crystal, symmetry, theory, result
Ba3SrMg2Te2O12, "R3m, No. 160", DFT-r2SCAN, ion-clamped dielectric constant 3.68; ε_ion 12.0; optical refractive index 1.92; optical birefringence 0.001; normal-incidence reflectance below the band gap 0.099; αe 29.8 Å³ per formula unit
SrCaZnP2, "Cmc2_1, No. 36", DFT-r2SCAN, ion-clamped dielectric constant 8.16; ε_ion 7.68; optical refractive index 2.86; optical birefringence 0.144; normal-incidence reflectance below the band gap 0.232; αe 20.6 Å³ per formula unit
Ba4SrMn2O9, "P321, No. 150", DFT-HSE06, ion-clamped dielectric constant 4.27; optical refractive index 2.07; optical birefringence 0.115; normal-incidence reflectance below the band gap 0.121; αe 31.0 Å³ per formula unit
La4Ti5Si4O22, "C2/m, No. 12", r²SCAN+U and PBEsol+U, ion-clamped dielectric constant 4.64; ε_ion 18.9; optical refractive index 2.15; optical birefringence 0.190; normal-incidence reflectance below the band gap 0.134; αe 55.9 Å³ per formula unit
K2Ti(IO3)6, R-3, DFT-r2SCAN, ion-clamped dielectric constant 4.18; ε_ion 15.3; optical refractive index 2.04; optical birefringence 0.040; normal-incidence reflectance below the band gap 0.118; αe 51.4 Å³ per formula unit
Ca2AgFeO3Se, P4/nmm, DFT-HSE06, ion-clamped dielectric constant 5.44; optical refractive index 2.33; optical birefringence 0.029; normal-incidence reflectance below the band gap 0.160; αe 17.1 Å³ per formula unit
Li2CrF6, "P2_1/c, No. 14", DFT-HSE06, ion-clamped dielectric constant 2.42; optical refractive index 1.55; optical birefringence 0.023; normal-incidence reflectance below the band gap 0.047; αe 7.03 Å³ per formula unit
AgMg2AlS4, "I-42m, No. 121", DFT-HSE06, ion-clamped dielectric constant 4.33; optical refractive index 2.08; optical birefringence 0.051; normal-incidence reflectance below the band gap 0.123; αe 22.1 Å³ per formula unit